Calculated properties

orthorhombic CaLiF3 [Cmcm] by r²SCAN+rVV10 => volume of the unit cell (20 atoms) 213.6 Å³, volume per atom 10.68 Å³
trigonal GeSi2 [P3m1] by PBEsol => volume of the unit cell (Z = 2) 125.0 Å³
CeMgZr3N6 [R3m] by r2SCAN => unit cell volume (hexagonal axes, Z = 3) 471.9 Å³
triclinic HfAl10Tl8Cs2Ge9O40 [P1] by HSE06 => volume of the unit cell 1165 Å³, number of atoms in the cell 70, volume per atom 16.64 Å³
trigonal TiNb2Ba3O9 [P-3m1] by PBEsol => volume of the unit cell (Z = 1) 197.8 Å³, volume per atom 13.19 Å³
trigonal Ni2LaAlAs2 [P-3m1] by HISS => cell volume (Z = 1) 98.78 Å³, volume per atom 16.46 Å³
monoclinic TbN3O9 [P21/c] by r²SCAN+rVV10 => cell volume 636.0 Å³, number of formula units Z 4, volume per atom 12.23 Å³
monoclinic SrAuSe2O6 [C2/c] by r2SCAN => cell volume (Z = 4) 663.6 Å³
monoclinic GeSiO4 [P21/c] by PBE => volume of the conventional unit cell 106.4 Å³, number of formula units Z 2
D4 AgSbTe2 by r2SCAN => unit-cell volume (64 atoms) 1816 Å³
monoclinic CoRu3Mo2 [Cm] by SevenNet-l3i5 (machine-learned potential) => unit cell volume 169.7 Å³, number of formula units Z 2, volume per atom 14.14 Å³
trigonal Rh3Ru2ReLi2 [P3m1] by r2SCAN => unit cell volume 109.4 Å³, number of atoms in the cell 8
tetragonal Pd2VTa [P4mm] by r2SCAN => unit cell volume (4 atoms) 61.09 Å³, volume per atom 15.27 Å³
hexagonal InN [P-6m2] by r²SCAN+D4 => unit-cell volume (2 atoms) 26.04 Å³, volume per atom 13.02 Å³
elpasolite VKRb2F6 by PBEsol => cell volume (Z = 4) 692.2 Å³
Pt3S2 [R-3m] by r²SCAN+rVV10 => conventional cell volume (hexagonal axes, Z = 3) 256.6 Å³
tetragonal NbScSi [I4/mmm] by r2SCAN => unit-cell volume 221.7 Å³, number of formula units Z 4, volume per atom 18.47 Å³
zinc-blende GeC [F-43m] by r²SCAN+rVV10 => unit cell volume 94.80 Å³, number of formula units Z 4
tetragonal GeSb2Se4 [I-4m2] by LDA => cell volume (Z = 2) 359.2 Å³, volume per atom 25.66 Å³
betaII-FeLi2SiO4 by r2SCAN => unit cell volume (16 atoms) 163.2 Å³
Sc2Te3 [R-3c] by r²SCAN+rVV10 => conventional cell volume (hexagonal axes) 901.8 Å³, number of formula units Z 6
cubic Ni2CsF6 [Fd-3m] by r²SCAN+U => cell volume (72 atoms) 1048 Å³
tetragonal AlCo2Mo [P4/mmm] by PBEsol => volume of the conventional unit cell 47.40 Å³, number of atoms in the cell 4
Os2GaGe2 [P-4c2] by r2SCAN => volume of the unit cell (Z = 4) 311.6 Å³